| Crystal | Symmetry | Theory | Result |
|---|---|---|---|
| Ca2Ga(CN2)2N | P21/m, monoclinic | DFT (r2SCAN) | volume 13.9 Å³/atom |
| Ag7Mo4O16 | R-3m, rhombohedral | DFT (r2SCAN) | calculated band gap 0.00 eV |
| potassium hexafluorogallate | P21/c, monoclinic | DFT (r2SCAN) | electron mass (at 25° from the normal to the ab plane) 0.57 m_e; electron mass (across that direction) 0.56 m_e |
| C10H22Cl6Ga2Se2 | P-1, triclinic | r2SCAN+rVV10 | hole mass (at 6° from b) 1.7 m_e; hole mass (at 7° from the normal to the bc plane) 6.0 m_e; hole mass (at 2° from the normal to the ab plane) 29 m_e |